First-principles data

Task: estimate the r2SCAN result for In1 Ir2 Zr1 [Pmmm].
Answer: interband ε2 at 3 eV 17 and interband ε2 at 5 eV 14

Q: What does r2SCAN give for Sc4Co3Pt [Pmmm]?
A: The interband ε2 at 0.5 eV is 11, the interband ε2 at 0.75 eV is 8.6, the interband ε2 at 1 eV is 16, the interband ε2 at 1.25 eV is 17, the interband ε2 at 1.5 eV is 16 and the interband ε2 at 2 eV is 18.

Task: estimate the r2SCAN result for In1 P1 Sc3 [Pm-3m].
Answer: interband ε2 at 0.5 eV 4.9, interband ε2 at 0.75 eV 5.9, interband ε2 at 1 eV 18, interband ε2 at 1.25 eV 18, interband ε2 at 1.5 eV 27 and interband ε2 at 2 eV 30

Q: What does r2SCAN give for F7 Fr2 Hg2 [C2/m]?
A: The interband ε2 at 3 eV is 0.51 and the interband ε2 at 5 eV is 0.65.

Q: What does r2SCAN give for Al4 Cu1 Pt3 Y2 [P-4m2]?
A: The interband ε2 at 0.5 eV is 97, the interband ε2 at 0.75 eV is 57, the interband ε2 at 1 eV is 35, the interband ε2 at 1.25 eV is 24, the interband ε2 at 1.5 eV is 20 and the interband ε2 at 2 eV is 11.

Q: What does r2SCAN give for Rh4 Si1 Sn1 Zn2 [P4/mmm]?
A: The interband ε2 at 0.5 eV is 30, the interband ε2 at 0.75 eV is 18, the interband ε2 at 1 eV is 18, the interband ε2 at 1.25 eV is 18, the interband ε2 at 1.5 eV is 16 and the interband ε2 at 2 eV is 15.

Task: estimate the r2SCAN result for Ca1 Cu1 Mg2 [P4/nmm].
Answer: interband ε2 at 3 eV 3.5 and interband ε2 at 5 eV 2.4

Q: What does r2SCAN give for Ti8Ge2C3N3 [P-3m1]?
A: The interband ε2 at 3 eV is 12 and the interband ε2 at 5 eV is 9.9.

Q: What does r2SCAN give for Ga3 Pd1 Sr2 Zn4 [P-4m2]?
A: The interband ε2 at 3 eV is 8.7 and the interband ε2 at 5 eV is 5.3.

Q: What does r2SCAN give for Al4 Hf1 Zn1 [Cmmm]?
A: The interband ε2 at 3 eV is 22 and the interband ε2 at 5 eV is 7.9.

Q: What does r2SCAN give for Sc4GaC2S [P-6m2]?
A: The interband ε2 at 0.5 eV is 3.2, the interband ε2 at 0.75 eV is 7.9, the interband ε2 at 1 eV is 11, the interband ε2 at 1.25 eV is 19, the interband ε2 at 1.5 eV is 13 and the interband ε2 at 2 eV is 11.

Q: What does r2SCAN give for Bi1 Ge1 La2 Pd2 [P-6m2]?
A: The interband ε2 at 0.5 eV is 30, the interband ε2 at 0.75 eV is 16, the interband ε2 at 1 eV is 24, the interband ε2 at 1.25 eV is 26, the interband ε2 at 1.5 eV is 27 and the interband ε2 at 2 eV is 9.0.

Q: What does r2SCAN give for Ag1 Cu4 [P4/nmm]?
A: The interband ε2 at 3 eV is 5.3 and the interband ε2 at 5 eV is 5.8.

Task: estimate the r2SCAN+rVV10 result for Cl1 Hg1 In1 [I4/mmm].
Answer: interband ε2 at 0.5 eV 0.95, interband ε2 at 0.75 eV 0.29, interband ε2 at 1 eV 0.13, interband ε2 at 1.25 eV 0.13, interband ε2 at 1.5 eV 0.76 and interband ε2 at 2 eV 5.5

Q: What does r2SCAN give for Co5 Fe3 [Fmmm]?
A: The interband ε2 at 0.5 eV is 26, the interband ε2 at 0.75 eV is 19, the interband ε2 at 1 eV is 18, the interband ε2 at 1.25 eV is 14, the interband ε2 at 1.5 eV is 13 and the interband ε2 at 2 eV is 17.

Task: estimate the r2SCAN result for Ge2 Mn1 Zr1 [P4/nmm].
Answer: interband ε2 at 0.5 eV 74, interband ε2 at 0.75 eV 53, interband ε2 at 1 eV 39, interband ε2 at 1.25 eV 32, interband ε2 at 1.5 eV 30 and interband ε2 at 2 eV 25

Q: What does r2SCAN give for Al2 Ir2 Rh1 Sn1 Y3 [Amm2]?
A: The interband ε2 at 0.5 eV is 72, the interband ε2 at 0.75 eV is 57, the interband ε2 at 1 eV is 35, the interband ε2 at 1.25 eV is 25, the interband ε2 at 1.5 eV is 23 and the interband ε2 at 2 eV is 13.

Task: estimate the r2SCAN result for NbRuRhIr [Pmmm].
Answer: interband ε2 at 3 eV 34 and interband ε2 at 5 eV 11

Task: estimate the r2SCAN result for Au1 Cu3 Ge4 La2 [P-4m2].
Answer: interband ε2 at 3 eV 13 and interband ε2 at 5 eV 7.4

Task: estimate the r2SCAN result for In1 Rh2 Zn1 [P4/mmm].
Answer: interband ε2 at 3 eV 10 and interband ε2 at 5 eV 5.0

Q: What does r2SCAN give for Ru5 Sc2 Si2 Ta1 [P4/mbm]?
A: The interband ε2 at 0.5 eV is 15, the interband ε2 at 0.75 eV is 11, the interband ε2 at 1 eV is 13, the interband ε2 at 1.25 eV is 17, the interband ε2 at 1.5 eV is 19 and the interband ε2 at 2 eV is 19.

Q: What does r2SCAN give for Au2 Ba3 Sn4 [C2/m]?
A: The interband ε2 at 3 eV is 11 and the interband ε2 at 5 eV is 6.4.

Task: estimate the r2SCAN result for Al3 Au4 Ca1 [P4/mmm].
Answer: interband ε2 at 0.5 eV 76, interband ε2 at 0.75 eV 71, interband ε2 at 1 eV 56, interband ε2 at 1.25 eV 35, interband ε2 at 1.5 eV 28 and interband ε2 at 2 eV 16

Q: What does r2SCAN give for Cu1 Ir2 Y2 [C2/c]?
A: The interband ε2 at 0.5 eV is 60, the interband ε2 at 0.75 eV is 36, the interband ε2 at 1 eV is 32, the interband ε2 at 1.25 eV is 29, the interband ε2 at 1.5 eV is 24 and the interband ε2 at 2 eV is 20.